First-principles data

Formula & Space group & Functional & Reflectance dip wavelength [nm] & dip reflectivity R$_{dip}$ [%] \\
\hline
tetragonal AcPt$_2$Si$_2$ & P4/nmm, No. 129 & r²SCAN & 450 & 33 \\
orthorhombic HoSnGe & Cmcm, No. 63 & r²SCAN & 460 & 48 \\